Simulation summary

compound; symmetry; system; theory; lowest zone-center optical phonon frequency (negative if imaginary) [1/cm]; average κL at 300 K [W m⁻¹ K⁻¹]; in-plane (⊥ c) lattice thermal conductivity at 300 K [W m⁻¹ K⁻¹]; c-axis lattice thermal conductivity at 300 K [W m⁻¹ K⁻¹]; isotopically pure lattice thermal conductivity κ_pure at 300 K, averaged over x, y and z [W m⁻¹ K⁻¹]
trigonal ordered Mg0.5Zn0.5S; P3m1; at p = 2 GPa; DFT (PBEsol); 67.01; 14.63; 15.85; 12.21; 15.27